Simulation summary

DFT-r2SCAN predicts that hexagonal chromium disilicide has a r.m.s. amplitude of thermal vibration of Cr along the c-axis at T = 298 K of 0.048 Å, a u_rms,⊥c(Cr, 298 K) of 0.047 Å, a r.m.s. amplitude of thermal vibration of Si along the c-axis at T = 298 K of 0.058 Å and a u_rms,⊥c(Si, 298 K) of 0.059 Å.